Computed values

formula & symmetry & theory & result \\
\hline
monoclinic Pb7V4O8F18 & #14 & DFT-r2SCAN & per-atom electron population of the occupied Pb(6s) states 1.9; lead 6s band centre (filled states only, valence band top at zero) -4.55 eV; per-atom electron population of the occupied Pb(6p) states 0.7; lead 6p band centre (filled states only, valence band top at zero) -3.46 eV; per-atom electron population of the occupied V(3d) states 2.8; vanadium 3d band centre (filled states only, valence band top at zero) -3.48 eV \\
Li2Mn3F8 & P-1 & r2SCAN+U & per-atom electron population of the occupied Mn(3d) states 5.1; manganese 3d band centre (filled states only, valence band top at zero) -1.84 eV; per-atom electron population of the occupied F(2p) states 5.8; fluorine 2p band centre (filled states only, valence band top at zero) -4.47 eV \\
monoclinic RaPb2O2Te & #11 & r2SCAN+rVV10 & per-atom electron population of the occupied Te(5s) states 1.8; tellurium 5s band centre (filled states only, valence band top at zero) -9.97 eV; per-atom electron population of the occupied Te(5p) states 4.7; tellurium 5p band centre (filled states only, valence band top at zero) -1.23 eV \\
tetragonal ScZr2Rh & #99 & DFT-r2SCAN & per-atom electron population of the occupied Sc(3d) states 1.7; occupied Sc 3d band center relative to the Fermi level -1.89 eV; per-atom electron population of the occupied Zr(4d) states 3.1; occupied Zr 4d band center relative to the Fermi level -1.59 eV; per-atom electron population of the occupied Rh(4d) states 8.4; occupied Rh 4d band center relative to the Fermi level -3.02 eV \\
rhombohedral Y2Fe3Ni & #166 & DFT-r2SCAN & per-atom electron population of the occupied Y(4d) states 2.4; occupied Y 4d band center relative to the Fermi level -2.21 eV; per-atom electron population of the occupied Fe(3d) states 6.7; occupied Fe 3d band center relative to the Fermi level -2.59 eV; per-atom electron population of the occupied Ni(3d) states 8.8; occupied Ni 3d band center relative to the Fermi level -2.38 eV \\
orthorhombic CaIn6Sn5 & #71 & DFT-r2SCAN & per-atom electron population of the occupied Sn(5p) states 2.4; occupied Sn 5p band center relative to the Fermi level -3.13 eV \\
trigonal Sr3Ga2SbO9 & #164 & DFT-r2SCAN & per-atom electron population of the occupied Ga(4s) states 0.4; occupied Ga 4s band center relative to the Fermi level -6.34 eV; per-atom electron population of the occupied Ga(4p) states 0.7; occupied Ga 4p band center relative to the Fermi level -3.89 eV; per-atom electron population of the occupied Sb(5s) states 0.6; occupied Sb 5s band center relative to the Fermi level -8.19 eV \\
orthorhombic MnCu4Al & #65 & DFT-r2SCAN & per-atom electron population of the occupied Mn(3d) states 5.6; occupied Mn 3d band center relative to the Fermi level -3.02 eV; per-atom electron population of the occupied Cu(3d) states 9.7; occupied Cu 3d band center relative to the Fermi level -3.39 eV; per-atom electron population of the occupied Al(3p) states 2.9; occupied Al 3p band center relative to the Fermi level -3.88 eV \\